{"compound": "R-3c GaF3(10-14) on P3221 SiO2(10-11), fit 3", "method": "r²SCAN+rVV10 with HSE06 band edges", "valence-band edge of GaF₃ above that of SiO₂ [eV]": -2.45, "conduction-band edge of GaF₃ above that of SiO₂ [eV]": -2.55}
{"compound": "R-3m RbYS2(11-20) on Pm-3m SrTiO3(100)", "method": "r²SCAN+rVV10 with HSE06 band edges", "valence-band edge of RbYS₂ above that of SrTiO₃ [eV]": 1.47, "conduction-band edge of RbYS₂ above that of SrTiO₃ [eV]": 1.36}